Simulation summary

crystal & space group & method & remark & result \\
\hline
TiAl2 & I41/amd & r2SCAN meta-GGA & - & C11 216 GPa; C12 73.0 GPa; C13 63.6 GPa; C33 228 GPa; C44 97.1 GPa; C66 108 GPa \\
SrLaCrSnO6 & #7 & r²SCAN+U & - & C11 295 GPa; C12 124 GPa; C13 130 GPa; C22 270 GPa; C23 98.0 GPa; C33 294 GPa \\
ordered Mg2.5Zn0.5Au2 & #123 & r2SCAN meta-GGA & - & C11 105 GPa; C12 75.3 GPa; C13 73.1 GPa; C33 104 GPa; C44 57.2 GPa; C66 58.1 GPa \\
GaP3O9 & #9 & r2SCAN meta-GGA & - & C11 147 GPa; C12 48.0 GPa; C13 23.9 GPa; C22 158 GPa; C23 42.2 GPa; C33 112 GPa \\
SrLaMg2Co & #123 & r2SCAN meta-GGA & - & C11 68.9 GPa; C12 5.3 GPa; C13 15.9 GPa; C33 109 GPa; C44 21.4 GPa; C66 12.5 GPa \\
Y3InSe6 & #36 & r²SCAN+rVV10 & - & C44 21.4 GPa; C55 23.1 GPa; C66 20.1 GPa \\
Pd3Bi2S2 & #12 & r2SCAN meta-GGA & - & C44 7.4 GPa; C55 16.1 GPa; C66 18.7 GPa; C15 -1.6 GPa; C25 0.0 GPa; C35 -0.2 GPa \\
CoTeO3 & Pnma & r²SCAN+U & - & C44 76.0 GPa; C55 42.2 GPa; C66 63.4 GPa \\
Sr5Cr2N6 & #15 & r2SCAN meta-GGA & - & C11 148 GPa; C12 62.9 GPa; C13 46.3 GPa; C22 109 GPa; C23 72.3 GPa; C33 158 GPa \\
CoMnO4 & #12 & r²SCAN+U+rVV10 & - & C44 89.5 GPa; C55 64.8 GPa; C66 40.7 GPa; C15 -25.3 GPa; C25 -29.7 GPa; C35 -101 GPa \\
VAs3O9 & #9 & r²SCAN+U & - & C44 35.9 GPa; C55 36.0 GPa; C66 44.7 GPa; C15 -13.4 GPa; C25 -2.6 GPa; C35 -0.4 GPa \\
ZrNb2Ga4 & #139 & r2SCAN meta-GGA & - & C11 248 GPa; C12 113 GPa; C13 80.6 GPa; C33 253 GPa; C44 73.7 GPa; C66 141 GPa \\
SrCu2GeSe4 & #40 & r2SCAN meta-GGA & - & C44 19.9 GPa; C55 26.5 GPa; C66 22.1 GPa \\
TmMn6Sn6 & #191 & r2SCAN meta-GGA & - & C11 122 GPa; C12 22.6 GPa; C13 33.8 GPa; C33 173 GPa; C44 46.2 GPa \\
V3O5F & #6 & r²SCAN+U & - & C11 332 GPa; C12 150 GPa; C13 79.4 GPa; C22 385 GPa; C23 150 GPa; C33 373 GPa \\
CaFeTaO5 & #15 & r²SCAN+U & elastically unstable & C44 5.7 GPa; C55 79.9 GPa; C66 -26.7 GPa; C15 45.3 GPa; C25 4.2 GPa; C35 -15.6 GPa \\
Ba3Mn2S7 & #139 & r2SCAN meta-GGA & - & C11 92.0 GPa; C12 33.3 GPa; C13 37.9 GPa; C33 96.3 GPa; C44 18.1 GPa; C66 26.5 GPa \\
Na4CrO4 & #2 & r²SCAN+U & - & C45 2.2 GPa; C46 -1.4 GPa; C56 1.1 GPa \\
GdB3O6 & #15 & r2SCAN meta-GGA & - & C11 204 GPa; C12 64.9 GPa; C13 116 GPa; C22 223 GPa; C23 130 GPa; C33 233 GPa \\
BaCu2(PO4)2 & #2 & r2SCAN meta-GGA & - & C44 40.7 GPa; C55 36.0 GPa; C66 54.9 GPa; C14 8.0 GPa; C15 16.9 GPa; C16 38.0 GPa \\
Ca4Al6O12(SO4) & #82 & r2SCAN meta-GGA & - & C11 109 GPa; C12 57.8 GPa; C13 62.8 GPa; C33 109 GPa; C44 43.1 GPa; C66 43.4 GPa \\
CaYPtZn & Amm2 & r2SCAN meta-GGA & - & C44 25.8 GPa; C55 30.0 GPa; C66 30.7 GPa \\
cubic TlI & - & r²SCAN+rVV10 & - & C11 41.1 GPa; C12 14.6 GPa; C44 9.4 GPa \\
Sr4Pd4O11 & #1 & r2SCAN meta-GGA & - & C45 10.3 GPa; C46 -4.4 GPa; C56 5.5 GPa \\
LaMgAl11O19 & #186 & r2SCAN meta-GGA & - & C11 414 GPa; C12 166 GPa; C13 103 GPa; C33 322 GPa; C44 110 GPa \\
C24H16N2 & Cm & r²SCAN+rVV10 & - & C44 5.5 GPa; C55 7.8 GPa; C66 6.1 GPa; C15 7.7 GPa; C25 -1.2 GPa; C35 1.0 GPa \\
Ca2ZnSnO5 & #36 & r2SCAN meta-GGA & - & C11 269 GPa; C12 67.7 GPa; C13 17.2 GPa; C22 221 GPa; C23 46.2 GPa; C33 4.8 GPa \\
Sc4PS3 & #65 & r2SCAN meta-GGA & - & C11 181 GPa; C12 34.1 GPa; C13 89.0 GPa; C22 236 GPa; C23 36.7 GPa; C33 184 GPa \\
BaPd3Ga2 & P6/mmm & r2SCAN meta-GGA & - & C11 148 GPa; C12 61.5 GPa; C13 79.7 GPa; C33 190 GPa; C44 42.3 GPa \\
CrBe12 & #139 & r2SCAN meta-GGA & - & C11 350 GPa; C12 -13.8 GPa; C13 20.1 GPa; C33 326 GPa; C44 144 GPa; C66 128 GPa \\
HfNb2Ga & Cmcm & r2SCAN meta-GGA & - & C11 193 GPa; C12 99.7 GPa; C13 141 GPa; C22 274 GPa; C23 105 GPa; C33 204 GPa \\
La15GdO24 & #5 & r²SCAN and HSE06 & - & C44 51.8 GPa; C55 34.7 GPa; C66 48.6 GPa; C15 0.1 GPa; C25 0.0 GPa; C35 0.1 GPa \\